{"compound": "ScSbSe3", "space_group": "R3m", "system": "Sb on Se's site, site 3a at 0 0 0.82, in the growth that favours it most", "method": "r2SCAN+rVV10 with HSE06 band edges", "formation energy in the 0 charge state with the Fermi level at the valence band maximum [eV]": 0.37, "formation energy in the -1 charge state with the Fermi level at the valence band maximum [eV]": 0.38}
{"compound": "CaIn₂F₈", "space_group": "No. 12", "system": "Ca-on-In antisite, under the most favorable growth conditions for the defect", "method": "r2SCAN with HSE06 band edges", "remark": "further charges may be stable", "formation energy in the 0 charge state with the Fermi level at the valence band maximum [eV]": 2.03, "formation energy in the -1 charge state with the Fermi level at the valence band maximum [eV]": 3.98}
{"compound": "BaAgSeF", "space_group": "No. 129", "system": "Br substituting for Se, under the most favorable growth conditions for the defect", "method": "r2SCAN with HSE06 band edges", "remark": "further charges may be stable", "formation energy in the -1 charge state with the Fermi level at the valence band maximum [eV]": 4.06}
{"compound": "orthorhombic CaF₂", "system": "S substituting for F, Wyckoff 4c, x = 0.48, y = 0.25, z = 0.84, in the chemical potential limit that most favors the defect", "method": "r2SCAN with HSE06 band edges", "remark": "further charges may be stable", "formation energy in the +3 charge state with the Fermi level at the valence band maximum [eV]": -5.46, "formation energy in the +2 charge state with the Fermi level at the valence band maximum [eV]": -3.06, "formation energy in the 0 charge state with the Fermi level at the valence band maximum [eV]": 2.94, "formation energy in the -1 charge state with the Fermi level at the valence band maximum [eV]": 7.59}